With PBEsol, we obtain for MoIrNiZn (I-4m2) an orientationally averaged ρλ figure of merit of 10.87 10⁻¹⁶ Ω m², a (ρλ)_ab of 9.358 10⁻¹⁶ Ω m², a ρλ along the c-axis of 16.07 10⁻¹⁶ Ω m² and a Poisson's ratio ν_H in the Hill approximation of 0.365.